Task: estimate the r2SCAN+U result for K4Cu3MgF12 (Cmmm).
Answer: K-site V_zz 0.48 ×10²¹ V/m², asymmetry parameter of the electric field gradient at K 0.28, unsigned quadrupole coupling constant (QCC) of K 0.707 MHz, highest NQR transition frequency for K 0.358 MHz, Mg-site V_zz 0.77 ×10²¹ V/m² and asymmetry parameter of the electric field gradient at Mg 0.61

Task: estimate the r2SCAN+rVV10, with independent particles result for NiIr3 (I4/mmm).
Answer: imaginary part of the film's refractive index at 193 nm 1.99 and n (film, λ = 193 nm) 0.96

Q: What does r²SCAN give for uranium borocarbide (Cmcm)?
A: The per-atom electron population of the occupied U(6d) states is 2.6, the per-atom electron population of the occupied U(5f) states is 2.7, the uranium 5f band centre (filled states only, Fermi level at zero) is -1.16 eV, the per-atom electron population of the occupied B(2p) states is 2.2, the per-atom electron population of the occupied C(2p) states is 2.9 and the carbon 2p band centre (filled states only, Fermi level at zero) is -3.24 eV.

Task: estimate the r2SCAN+rVV10 result for C20H10Br2O5 (Cc).
Answer: hull distance 397 meV atom⁻¹, E_coh 5.33 eV per atom and volumetric mass density 1.96 g/cm³

Task: estimate the r2SCAN+rVV10 result for W3Te4Se2 (P-6m2).
Answer: E_f -0.22 eV per atom

Q: What does r2SCAN+rVV10 give for In2Ga3As3S3 (Pmm2) (at 600 K)?
A: The median speed of the phonons responsible for heat conduction along the hardest heat-flow direction is 1.2 km/s and the median phonon lifetime (heat-carrying modes, minimum-κ direction) is 11 ps.

Q: What does r²SCAN give for YSc5Ru4 (P4/mmm)?
A: The Re(ε) at 633 nm is 3.1 and the imaginary part of the dielectric function at 633 nm is 11.

Q: What does r2SCAN+rVV10 give for Cs3NaU2Te6 (C2/m)?
A: The U-6d N(E_F) per eV per U atom is 0.058, the U-5f N(E_F) per eV per U atom is 0.88, the Te-5s N(E_F) per eV per Te atom is 0.004 and the Te-5p N(E_F) per eV per Te atom is 0.058.

Task: estimate the r2SCAN+rVV10 with HSE06 band edges result for the trigonal La2O2Se(01-11)/rhombohedral Ca2PI(10-14) interface.
Answer: valence band lineup (film measured from the substrate) -0.986 eV and conduction band lineup (film measured from the substrate) -0.0494 eV

Q: What does r²SCAN give for Y12Pd6In (Im-3)?
A: The Y-site V_zz is -2.37 ×10²¹ V/m², the asymmetry parameter of the electric field gradient at Y is 0.34, the Pd-site V_zz is -17.9 ×10²¹ V/m², the asymmetry parameter of the electric field gradient at Pd is 0.79, the unsigned quadrupole coupling constant (QCC) of Pd is 286 MHz and the highest NQR transition frequency for Pd is 78.1 MHz.

Q: What does r2SCAN+rVV10 give for AgCdBeAlS4 (I-4)?
A: The shear elastic modulus is 27 GPa and the tensile modulus is 72 GPa.

Q: What does GGA-PBEsol give for Sr4Al2Ge2AsP (Pm)?
A: The volume is 28.2 Å³/atom.